DFT results

- Rb2SnCdI6 (space group P4/m): GGA-PBE crystallographic density Dx 4.332 g cm⁻³, mean nearest-neighbour (NN) spacing 3.209 Å, lattice parameter along the a axis 8.395 Å, c-axis lattice parameter 6.329 Å, avg. distance from Rb to its 8 NNs 4.012 Å
- triclinic F18Fe7Na2 (space group P1, triclinic): r²SCAN+U crystallographic density Dx 3.79 g cm⁻³, E_hull (compound itself excluded from the hull) 44 meV atom⁻¹
- orthorhombic IRaTe (space group Pnma, orthorhombic): r²SCAN+rVV10 crystallographic density Dx 6.41 g cm⁻³, E_hull (compound itself excluded from the hull) -17 meV atom⁻¹, crystal binding energy relative to isolated atoms 3.61 eV per atom
- LiNbRhGa (space group F-43m): r²SCAN+rVV10 crystallographic density Dx 8.04 g cm⁻³, crystal binding energy relative to isolated atoms 4.88 eV per atom
- monoclinic NiS3 (space group P21, monoclinic): GGA-PBE crystallographic density Dx 2.59 g cm⁻³, E_hull (compound itself excluded from the hull) 33 meV atom⁻¹, crystal binding energy relative to isolated atoms 3.68 eV per atom
- Tl2InTaS4 (space group I-42m): r²SCAN+rVV10 crystallographic density Dx 6.26 g cm⁻³, E_hull (compound itself excluded from the hull) 126 meV atom⁻¹, crystal binding energy relative to isolated atoms 4.24 eV per atom
- EuFe4P12 (space group Im-3): r²SCAN crystallographic density Dx 5.25 g cm⁻³, E_hull (compound itself excluded from the hull) -12 meV atom⁻¹, crystal binding energy relative to isolated atoms 4.14 eV per atom, density of states at the Fermi energy 0.22 per eV per atom
- Re3PN (space group Cmcm): r²SCAN crystallographic density Dx 16.29 g cm⁻³, E_hull (compound itself excluded from the hull) 450 meV atom⁻¹, crystal binding energy relative to isolated atoms 5.95 eV per atom, density of states at the Fermi energy 0.49 per eV per atom
- tetragonal O2Rb2Zn (space group I4/mmm, tetragonal): GGA-PBE crystallographic density Dx 3.68 g cm⁻³, E_hull (compound itself excluded from the hull) -103 meV atom⁻¹, crystal binding energy relative to isolated atoms 3.05 eV per atom
- CuMnCrO4 (space group Imma): r²SCAN+U crystallographic density Dx 5.40 g cm⁻³, density of states at the Fermi energy 0.09 per eV per atom
- trigonal HfMo2O8 (space group P-3m1, trigonal): r²SCAN+rVV10 crystallographic density Dx 4.91 g cm⁻³, E_hull (compound itself excluded from the hull) 27 meV atom⁻¹, crystal binding energy relative to isolated atoms 6.32 eV per atom
- rhombohedral C2HfSc (space group R-3m, rhombohedral): r²SCAN crystallographic density Dx 8.13 g cm⁻³, E_hull (compound itself excluded from the hull) 124 meV atom⁻¹, crystal binding energy relative to isolated atoms 7.12 eV per atom, density of states at the Fermi energy 0.46 per eV per atom
- monoclinic AlIn3Te6 (space group Pm, monoclinic): r²SCAN crystallographic density Dx 4.39 g cm⁻³, E_hull (compound itself excluded from the hull) 12 meV atom⁻¹, crystal binding energy relative to isolated atoms 2.91 eV per atom
- rhombohedral BaF4Ra (space group R-3m, rhombohedral): r²SCAN crystallographic density Dx 5.85 g cm⁻³, E_hull (compound itself excluded from the hull) 4 meV atom⁻¹
- rhombohedral Fe4H3Pd3 (space group R3, rhombohedral): r²SCAN crystallographic density Dx 8.85 g cm⁻³, E_hull (compound itself excluded from the hull) 101 meV atom⁻¹, crystal binding energy relative to isolated atoms 3.77 eV per atom, density of states at the Fermi energy 0.51 per eV per atom
- hexagonal Ge2Lu4Pt3 (space group P-62m, hexagonal): GGA-PBE crystallographic density Dx 13.08 g cm⁻³, E_hull (compound itself excluded from the hull) 145 meV atom⁻¹, crystal binding energy relative to isolated atoms 5.48 eV per atom, density of states at the Fermi energy 0.49 per eV per atom
- monoclinic Br4CsH (space group C2/m, monoclinic): r²SCAN crystallographic density Dx 3.76 g cm⁻³, E_hull (compound itself excluded from the hull) 11 meV atom⁻¹, crystal binding energy relative to isolated atoms 2.21 eV per atom
- Gd8O5N4H2 (space group R-3m): r²SCAN crystallographic density Dx 8.44 g cm⁻³, E_hull (compound itself excluded from the hull) 65 meV atom⁻¹, crystal binding energy relative to isolated atoms 6.12 eV per atom
- skutterudite IrP3: r²SCAN crystallographic density Dx 7.28 g cm⁻³, E_hull (compound itself excluded from the hull) -125 meV atom⁻¹, crystal binding energy relative to isolated atoms 5.07 eV per atom; vs lab value: density 7.36 g/cm³ (skutterudite, 298 K, X-ray density)
- Cu2TeBr6 (space group R-3): r²SCAN+rVV10 crystallographic density Dx 4.89 g cm⁻³, E_hull (compound itself excluded from the hull) 39 meV atom⁻¹, crystal binding energy relative to isolated atoms 2.54 eV per atom
- tetragonal BPS4 (space group I-4, tetragonal): GGA-PBEsol crystallographic density Dx 2.538 g cm⁻³, mean nearest-neighbour (NN) spacing 1.947 Å, lattice parameter along the a axis 5.289 Å, c-axis lattice parameter 7.953 Å, average nearest-neighbor distance at the 2-coordinate S site 1.997 Å; vs lab value: BPS4 (α, orthorhombic, I222): density 1.98 g/cm³ (experimental, not X-ray)
- monoclinic Co2O6RbTe (space group C2, monoclinic): r²SCAN+rVV10 crystallographic density Dx 4.67 g cm⁻³, crystal binding energy relative to isolated atoms 4.44 eV per atom
- Bi2IBr (space group C2/m): r²SCAN+rVV10 crystallographic density Dx 6.84 g cm⁻³, E_hull (compound itself excluded from the hull) 16 meV atom⁻¹, crystal binding energy relative to isolated atoms 2.43 eV per atom
- monoclinic FO2Tl2 (space group C2/m, monoclinic): r²SCAN+rVV10 crystallographic density Dx 8.39 g cm⁻³, crystal binding energy relative to isolated atoms 3.36 eV per atom